δ-SrSiO₃, Siᵢ by r²SCAN => binding energy Eb of one inserted Si atom -4.56 eV, excess volume of the cell with one added Si atom over the pristine cell 21.6 Å3, Si-induced change in net cell magnetic moment (one atom added) 0.00 μ_B